| formula | method | result |
|---|---|---|
| TiRu (111)/YNbO4 (010) stack | r²SCAN+rVV10 | shortest distance across 2.03 Å; interface dipole 0.214 eV |
| ThNi2 (0001)/tetragonal ZrO2 (101) stack | r²SCAN+rVV10 | shortest distance across 1.91 Å; interface dipole 0.84 eV |
| TaO2 (110)/BiSe2 (10-1) stack | r²SCAN+rVV10 | shortest distance across 2.24 Å |
| Cmcm YGe3(021) on R-3 CaSnF6(01-12) | r²SCAN+rVV10 | shortest distance across 2.28 Å; interface dipole -0.34 eV |
| Al (111)/ZrGeO4 (001) stack | r²SCAN+rVV10 | shortest distance across 1.87 Å; interface dipole 0.295 eV |
| CuAl2 (101)/Cu2HgGeS4 (110) stack | r²SCAN+rVV10 | shortest distance across 2.24 Å; interface dipole -0.73 eV |
| P-3m1 TiSe2(0001) on F-43m ZnTe(100), fit 2 | r²SCAN+rVV10 | shortest distance across 2.55 Å; interface dipole 0.246 eV |
| Fd-3m TiW(111) [bcc (111)] on R-3m GeSb2Te4(0001) | r²SCAN+rVV10 | shortest distance across 2.75 Å |